Computed values

DFT-PBE run on GaBPSb (P3m1) finished: reciprocal of the direction-averaged inverse hole effective mass = 0.219 m0